Computed values

Q: What does r²SCAN+rVV10 give for Na4ZnPCl3 [P63/mmc]?
A: The conventional cell volume is 379.4 Å³ and the number of formula units Z is 2.

Task: estimate the CAM-B3LYP result for tetragonal LaVO₄ (lanthanum vanadate) [I4₁/a].
Answer: conventional cell volume (Z = 4) 324.3 Å³ and volume per atom 13.51 Å³